First-principles data

When Ag6HfF12 (R-3) is calculated with r2SCAN, the Ag local moment is 0.22 μB. When Cs3CeAc2Te6 (C2/m) is calculated with r²SCAN+rVV10, the Ce local moment is 1.05 μB. When CoPd12Cu3 (P4/mmm) is calculated with r2SCAN, the Co local moment is 2.35 μB. When CuNiSnO4 (Imma) is calculated with r²SCAN+U, the Cu local moment is -0.62 μB and the Ni local moment is 1.64 μB. We ran r2SCAN on HfZrTi (P-6m2) and found that its Hf local moment is -0.06 μB, its Zr local moment is -0.11 μB and its Ti local moment is 0.34 μB. When CsRbUCl6 (P-31c) is calculated with r²SCAN+U, the U local moment is 1.88 μB. When MnBr4 (C2/c) is calculated with r²SCAN+U+rVV10, the Mn local moment is 3.67 μB. We ran r²SCAN+rVV10 on K8AlSb4 (Fd-3m) and found that its Sb local moment is 0.09 μB. We ran r2SCAN on Sr2Ni16Al (R3m) and found that its Al local moment is -0.03 μB. When CaUGe2O7 (C2) is calculated with r²SCAN+U, the U local moment is 1.68 μB. When Mn3Ni12Cu (P4/mmm) is calculated with r2SCAN, the Cu local moment is 0.06 μB. We ran r²SCAN+rVV10 on TaNiTe2 (P3m1) and found that its Ni local moment is 0.09 μB and its Ta local moment is 0.27 μB. We ran r2SCAN on GdScZn4 (P6/mmm) and found that its Gd local moment is 7.28 μB and its Sc local moment is 0.08 μB. When SrLa5In4 (P4/mmm) is calculated with r2SCAN, the Sr local moment is 0.14 μB. We ran r2SCAN on Fe15Ni (Pm-3m) and found that its Ni local moment is 1.04 μB. When Ca6NpO8 (Fm-3m) is calculated with r²SCAN+U, the Np local moment is 2.58 μB. We ran r²SCAN+rVV10 on Rb2NaCu2Br6 (C2/m) and found that its Cu local moment is 0.29 μB. When Ba4AlGe3 (Pmm2) is calculated with r2SCAN, the Al local moment is 0.09 μB. When Co2Pt3 (I4/mmm) is calculated with r2SCAN, the Co local moment is 2.24 μB. When AcScNpO6 (P-31c) is calculated with r2SCAN, the Np local moment is 1.01 μB and the O local moment is -0.04 μB. When VNi2Rh6 (C2/m) is calculated with r2SCAN, the V local moment is -0.43 μB and the Ni local moment is 0.63 μB. Measurements on Fe0.5Ni0.5 (alloy, Fm-3m) find an ordered moment of 2.54 μB (single crystal, for Fe, 300 K, disordered, neutron scattering) and an ordered moment of 0.78 μB (single crystal, for Ni, 300 K, disordered, neutron scattering). We ran r2SCAN on FeNi (C2/m) and found that its Fe local moment is 2.88 μB and its Ni local moment is 0.78 μB. When RbAm2Cl6 (P-31m) is calculated with r²SCAN+rVV10, the Am local moment is 6.15 μB. We ran r2SCAN on La3Pt6Ga2 (Im-3m) and found that its La local moment is 0.06 μB and its Ga local moment is 0.04 μB.